DFT results

We ran Boltzmann equation in r²SCAN, with As's mass set to 12 on BC₂As in I4̄2d (temperature: 300, grain: 20, mass of: As, mass: 12.0) and found that its r2SCAN Boltzmann-transport lattice thermal conductivity κ_lat at 300 K, averaged over x, y and z, with the mass of one element artificially changed is 383.51 W/mK, its lattice thermal conductivity along the most conductive direction at 300 K (BTE, r2SCAN, atomic mass of one element changed) is 388.00 W/mK, its lowest directional κ_L at 300 K (r2SCAN, phonon BTE, mass of one element altered) is 374.53 W/mK, its κ_lat anisotropy ratio (max/min) at 300 K from the r2SCAN phonon BTE with mass substitution on a single element is 1.04, its direction-averaged κ_L at 300 K without isotope scattering (r2SCAN phonon BTE, modified atomic mass for one element) is 466.21 W/mK and its average frequency-normalised phonon broadening at 300 K from Boltzmann transport in r2SCAN with a modified mass for one element is 0.10 %.
We ran Boltzmann equation in r²SCAN, with Ru's mass set to 55.9 on FeRuP8 in C2 (temperature: 300, mass of: Ru, mass: 55.9) and found that its r2SCAN Boltzmann-transport lattice thermal conductivity κ_lat at 300 K, averaged over x, y and z, with the mass of one element artificially changed is 32.45 W/mK, its lattice thermal conductivity along the most conductive direction at 300 K (BTE, r2SCAN, atomic mass of one element changed) is 38.87 W/mK, its lowest directional κ_L at 300 K (r2SCAN, phonon BTE, mass of one element altered) is 27.23 W/mK, its κ_lat anisotropy ratio (max/min) at 300 K from the r2SCAN phonon BTE with mass substitution on a single element is 1.43, its direction-averaged κ_L at 300 K without isotope scattering (r2SCAN phonon BTE, modified atomic mass for one element) is 32.95 W/mK and its average frequency-normalised phonon broadening at 300 K from Boltzmann transport in r2SCAN with a modified mass for one element is 0.23 %.